With r2SCAN+rVV10, we obtain for silver (111) (Fm-3m) grown on platinum disulfide (0001) (P-3m1) (remark: this method failed a lab check: work of separation) a separation work of 0.976 J m-2.

Calculations on gold (111) on scheelite-type barium tungstate (001) with r2SCAN+rVV10 (remark: this method failed a lab check: a work of adhesion's change between two substrates) yield an ideal work of separation (W_sep) of 0.490 J m-2, a work of adhesion (capped at twice the metal surface energy) of 0.492 J m-2 and a contact angle θ of 127 °.

With r2SCAN+rVV10, we obtain for magnesium phosphide (110) (Ia-3) grown on thallium antimony telluride (10-11) (R-3m) a separation work of 0.63 J m-2, a shortest distance across the interface of 2.52 Å and an interfacial dipole energy of -0.12 eV.

With r2SCAN+rVV10, we obtain for Nb3B4 (001) (Immm) grown on 4H silicon carbide (10-10) (remark: this method failed a lab check: work of separation) a separation work of 4.73 J m-2.

Calculations on aluminum (111) (Fm-3m) grown on KInTe2 (110) (I4/mcm), coincidence cell 2 with r2SCAN+rVV10 (remark: this method failed a lab check: work of separation) yield a separation work of 0.268 J m-2.

Calculations on P4/nmm LaCuOSe(100) on P4/nmm BaHCl(101) with r2SCAN+rVV10 yield a separation work of 0.60 J m-2, a shortest distance across the interface of 2.53 Å and an interfacial dipole energy of -0.11 eV.

With r2SCAN+rVV10, we obtain for CoSn (0001) (P6/mmm) grown on YNiSb (110) (F-43m) (remark: this method failed a lab check: work of separation) a separation work of 2.46 J m-2.

With r2SCAN+rVV10, we obtain for F-43m AlP(110) on F-43m GaP(110) a separation work of 2.22 J m-2, a shortest distance across the interface of 2.35 Å and an interfacial dipole energy of -0.150 eV.

With r2SCAN+rVV10, we obtain for zirconium nitride (100) (Fm-3m) grown on nickel subsulfide (10-11) (R32) a separation work of 2.03 J m-2, a shortest distance across the interface of 1.95 Å and a work function of the film minus that of the substrate of -2.61 eV.

With r2SCAN+rVV10, we obtain for Fm-3m Al(100) on I4/mmm Hf3Te2(001) a separation work of 0.436 J m-2, a shortest distance across the interface of 3.12 Å and a work function of the film minus that of the substrate of 0.227 eV.

Calculations on iron platinum (101) (P4/mmm) grown on K2Pt (111) (Fm-3m) with r2SCAN+rVV10 (remark: this method failed a lab check: work of separation) yield a separation work of 1.65 J m-2.

Calculations on iridium oxide (110) (P42/mnm) grown on tantalum diboride (10-12) (P6/mmm) with r2SCAN+rVV10 yield a separation work of 4.71 J m-2, a shortest distance across the interface of 2.05 Å and a work function of the film minus that of the substrate of 1.86 eV.

With r2SCAN+rVV10, we obtain for SrMg2Bi2 (10-11) (P-3m1) grown on calcium bromide (100) (Pnnm), coincidence cell 3 a separation work of 0.357 J m-2, a shortest distance across the interface of 2.57 Å and an interfacial dipole energy of -0.956 eV.

With r2SCAN+rVV10, we obtain for hafnium oxide (110) (Fm-3m) grown on HoNiSb (110) (F-43m) a separation work of 2.01 J m-2, a shortest distance across the interface of 2.07 Å and an interfacial dipole energy of -1.41 eV.

Calculations on hafnium disilicide (010) (Cmcm) grown on BST50 (110) (I4mm) [perovskite (100)] with r2SCAN+rVV10 (remark: this method failed a lab check: work of separation) yield a separation work of 2.37 J m-2.

With r2SCAN+rVV10, we obtain for aluminum arsenide (100) (F-43m) grown on LaOS (201) (Cmce), coincidence cell 2 a separation work of 1.63 J m-2, a shortest distance across the interface of 1.75 Å and an interfacial dipole energy of 2.11 eV.

With r2SCAN+rVV10, we obtain for Fm-3m ZrB12(100) on Pnma Sr2Si(001) (remark: this method failed a lab check: work of separation) a separation work of 2.02 J m-2.

Calculations on F-43m VFeSb(110) on P-1 HfZrO4(101) [baddeleyite (-101)] with r2SCAN+rVV10 yield a separation work of 1.52 J m-2, a shortest distance across the interface of 1.83 Å and an interfacial dipole energy of 0.728 eV.

Calculations on TaIr3 (110) (Pm-3m) grown on boron subphosphide (01-12) (R-3m) with r2SCAN+rVV10 (remark: this method failed a lab check: work of separation) yield a separation work of 4.17 J m-2.

Calculations on P-4m2 InGaP2(112) [zincblende (110)] on F-43m AlP(110) with r2SCAN+rVV10 yield a separation work of 2.10 J m-2, a minimum film–substrate interatomic distance of 2.35 Å and a dipole at the interface of -0.06 eV.

With r2SCAN+rVV10, we obtain for sodium (110) on rock salt-type tantalum carbide (110) an ideal work of separation (W_sep) of 1.92 J m-2, a work of adhesion (capped at twice the metal surface energy) of 0.53 J m-2, a contact angle θ of 0 ° and an equilibrium interfacial distance d0 of 2.03 Å.

With r2SCAN+rVV10, we obtain for trinickel diselenide (01-12) (R32) grown on SrTa4O11 (10-12) (P6322) (remark: this method failed a lab check: work of separation) a separation work of 0.521 J m-2.

Calculations on cadmium sulfide (100) (F-43m) grown on antimony trisulfide (100) (Pnma) with r2SCAN+rVV10 yield a separation work of 0.307 J m-2, a shortest distance across the interface of 2.68 Å and an interfacial dipole energy of 0.424 eV.

Calculations on Pnma Cr3C2(001) on F-43m InSb(110) with r2SCAN+rVV10 (remark: this method failed a lab check: work of separation) yield a separation work of 1.97 J m-2.